Within HSE06, BaSrMgMoO6 (space group F-43m) (remark: without LO-TO splitting) is found to have a top optical phonon of 832 cm⁻¹.
Within r2SCAN+rVV10 with HSE06 band edges, a Tc (10-10)/ZnSnP2 (101) Schottky contact (remark: this method failed a lab check: a barrier's change between two metals on one substrate) is found to have an electron barrier of 1.19 eV and a hole barrier of 0.531 eV.
Within r2SCAN+U+rVV10, Rb2CaNiCl6 (space group R-3m) is found to have a volume of 26.7 Å³ per atom.
MgNi4O8 (space group R-3m) was studied in HSE06, where its sizes of the largest moments within atomic spheres (Ni) equals 1.73 μB.
Cr at the Li position in Li4InAsO6 (space group C2) (site 2a: 0 0.67 0) was studied in r2SCAN with HSE06 band edges, where its unpaired electrons (charge +4) equals 1, its unpaired electrons (charge +3) equals 2, its unpaired electrons (charge +2) equals 3, its unpaired electrons (charge +1) equals 4, its unpaired electrons (charge 0) equals 3 and its unpaired electrons (charge -3) equals 2.
an α-mercury diiodide(113) slab (top layer I, then Hg) was studied in r2SCAN+rVV10, where its surface energy equals 0.22 J/m².
Ag3SnF7 (space group Cm) was studied in r2SCAN, where its electronic permittivity equals 2.91, its ionic permittivity equals 7.14, its refractive index equals 1.71, its birefringence equals 0.006, its reflectance below the gap equals 0.068 and its electronic polarisability equals 14.6 Å³ per formula unit.
Within HSE06, Cu2Fe3Sb(PO4)6 (space group P1) is found to have a calculated least direct gap of 2.99 eV and a calculated band gap with spin-orbit coupling of 2.87 eV.